DFT results

Crystal	Functional	Remark	Added thickness [Å]	Energy per cation from its crystalline oxide [eV]
amorphous SiO2/largely crystalline HfO2 with a layer of Dy-Po oxide containing 50% Dy and 50% Po	DFT-r2SCAN	a learned potential made the glass	2.816	-0.104